| Crystal | Symmetry | Functional | Magnetic moment per formula unit [μB] |
|---|---|---|---|
| tetragonal CsTa4Ru7Ge2As4 | #119 | r²SCAN+rVV10 | 0.00 |
| trigonal Pt2Ga3 | #164 | r²SCAN+rVV10 | 0.00 |
| monoclinic CdTiSiO5 | #15 | HSE06+D3 | 0.00 |
| orthorhombic Sr2Ni2O5 | #38 | r²SCAN+U | 0.00 |
| cubic MnRh2Si | #225 | r²SCAN | 4.99 |
| rhombohedral CoAu3Sb8 | #148 | r²SCAN | 0.00 |
| monoclinic Ba2FeO4 | #14 | r²SCAN+U | 0.00 |
| NbVO2(AsO4)2 | P4/n | r²SCAN+D4 | 0.00 |